* orthorhombic BaCu2S2 (Pnma, #62): r²SCAN vibrational entropy at 50 K 24.0 J/(mol K), vibrational entropy at 100 K 69.5 J/(mol K), vibrational entropy at 200 K 138.5 J/(mol K), vibrational entropy at 298 K 184.5 J/(mol K), vibrational entropy at 600 K 269.0 J/(mol K), vibrational entropy at 1000 K 332.0 J/(mol K)
* B11 TiAu (P4/nmm, #129): r²SCAN vibrational entropy at 50 K 9.0 J/(mol K), vibrational entropy at 100 K 25.8 J/(mol K), vibrational entropy at 200 K 52.6 J/(mol K), vibrational entropy at 298 K 70.6 J/(mol K), vibrational entropy at 600 K 104.4 J/(mol K), vibrational entropy at 1000 K 129.6 J/(mol K)